At the r2SCAN level, SnGa<sub>2</sub>MgN<sub>4</sub> in Pc shows a unit cell volume of 201.0 Å³, a number of formula units Z of 2 and a volume per atom of 12.56 Å³.
At the r²SCAN+U level, CeSrNaF<sub>6</sub> in P3 shows a cell volume V (Z = 1) of 125.5 Å³.